[r2SCAN, from the optical spectrum] Hf4MoN4 (space group I4/m): intraband plasma frequency = 2.97 eV
[r2SCAN, from the optical spectrum] BaNb4O6 (space group P4/mmm): intraband plasma frequency = 3.29 eV
[r2SCAN, from the optical spectrum] Zr5In4Al (space group P4/mmm): intraband plasma frequency = 4.48 eV
[r2SCAN+rVV10, from the optical spectrum] Sr5In2Bi6 (space group Pbam): intraband plasma frequency = 1.47 eV